DFT results

We ran r2SCAN on Sr3P6O6N8 in No. 147 and found that its per-atom electron population of the occupied P(3p) states is 1.4, its mean energy of the filled phosphorus 3p states measured from the valence band edge is -6.71 eV, its per-atom electron population of the occupied O(2p) states is 5.1, its mean energy of the filled oxygen 2p states measured from the valence band edge is -3.59 eV, its per-atom electron population of the occupied N(2p) states is 4.5 and its mean energy of the filled nitrogen 2p states measured from the valence band edge is -3.74 eV. When a P substitutional on Si in larnite (C2S) (in the growth that favours it most) is calculated with r²SCAN with HSE06 band edges (remark: further charges may be stable), the formation energy ΔEf with the Fermi level at the center of the bandgap is -0.24 eV. When MgTiZn4 in No. 47 is calculated with r2SCAN, the elastic constant C44 is 56.2 GPa, the elastic constant C55 is 46.0 GPa and the elastic constant C66 is 47.5 GPa. We ran HSE06 on Lu on La's site in amorphous La2O3 (remark: this method failed its lab check; a learned potential made the glass; the carrier often lies away from the defect) and found that its standard deviation of the (0/-1) charge transition level above the VBM across sites is 0.13 eV. We ran PET-OMat-S (machine-learned potential) on Cu8Al in I4/mmm and found that its wavenumber of the lowest-lying optical phonon at the Brillouin zone centre (negative if imaginary) is 139.9 cm⁻¹. When CaPd3Sb in No. 74 is calculated with r2SCAN, the imaginary part of the interband dielectric function at 0.5 eV is 30, the imaginary part of the interband dielectric function at 0.75 eV is 27, the imaginary part of the interband dielectric function at 1 eV is 29, the imaginary part of the interband dielectric function at 1.25 eV is 29, the imaginary part of the interband dielectric function at 1.5 eV is 30 and the imaginary part of the interband dielectric function at 2 eV is 18. When BaSr3Ag2 in No. 12 is calculated with r2SCAN (remark: metallic, and in good metals electrons carry most of the heat), the bulk modulus divided by modulus of rigidity is 1.89, the longitudinal sound velocity is 2.71 km/s, the transverse speed of sound is 1.51 km/s, the Debye velocity is 1.68 km/s, the Debye temperature θD is 143 K and the κ_min is 0.26 W/m·K. When Ca2Sn2Se5 in Cmc21 is calculated with r²SCAN + SOC, the SOC-induced valence-band spin splitting is 8 meV, the spin splitting of the conduction band is 8 meV and the coefficient α of the linear-in-k spin splitting in the conduction band is 0.37 eV Å.